Within r2SCAN, Sc5Sn3 (P63/mcm) is found to have an elastic compliance sum S<sub>11</sub> + S<sub>12</sub> at 0 K of 5.00 1/TPa, an elastic compliance S<sub>13</sub> at 0 K of -1.21 1/TPa and an elastic compliance S<sub>33</sub> at 0 K of 8.24 1/TPa.
Within r2SCAN, o-HfO<sub>2</sub> (Pca2<sub>1</sub>) is found to have an elastic compliance S<sub>11</sub> at 0 K of 3.18 1/TPa, an elastic compliance S<sub>22</sub> at 0 K of 2.96 1/TPa, an elastic compliance S<sub>33</sub> at 0 K of 2.81 1/TPa, an elastic compliance S<sub>12</sub> at 0 K of -0.91 1/TPa, an elastic compliance S<sub>13</sub> at 0 K of -0.53 1/TPa and an elastic compliance S<sub>23</sub> at 0 K of -0.72 1/TPa.
Within r2SCAN, IrF3 (R-3c) is found to have an elastic compliance sum S<sub>11</sub> + S<sub>12</sub> at 0 K of 16.2 1/TPa, an elastic compliance S<sub>13</sub> at 0 K of -9.60 1/TPa and an elastic compliance S<sub>33</sub> at 0 K of 21.8 1/TPa.
Within r2SCAN, D011 NiAl<sub>3</sub> is found to have an elastic compliance S<sub>11</sub> at 0 K of 6.03 1/TPa, an elastic compliance S<sub>22</sub> at 0 K of 5.37 1/TPa, an elastic compliance S<sub>33</sub> at 0 K of 6.23 1/TPa, an elastic compliance S<sub>12</sub> at 0 K of -1.44 1/TPa, an elastic compliance S<sub>13</sub> at 0 K of -1.97 1/TPa and an elastic compliance S<sub>23</sub> at 0 K of -1.30 1/TPa.
LaCoIn<sub>5</sub> (P4/mmm) was studied in r2SCAN, where its elastic compliance sum S<sub>11</sub> + S<sub>12</sub> at 0 K equals 8.20 1/TPa, its elastic compliance S<sub>13</sub> at 0 K equals -2.59 1/TPa and its elastic compliance S<sub>33</sub> at 0 K equals 10.0 1/TPa.
CaNb<sub>3</sub>O<sub>6</sub> (Immm) was studied in r2SCAN, where its elastic compliance S<sub>11</sub> at 0 K equals 5.21 1/TPa, its elastic compliance S<sub>22</sub> at 0 K equals 3.52 1/TPa, its elastic compliance S<sub>33</sub> at 0 K equals 3.65 1/TPa, its elastic compliance S<sub>12</sub> at 0 K equals -1.07 1/TPa, its elastic compliance S<sub>13</sub> at 0 K equals -1.31 1/TPa and its elastic compliance S<sub>23</sub> at 0 K equals -0.92 1/TPa.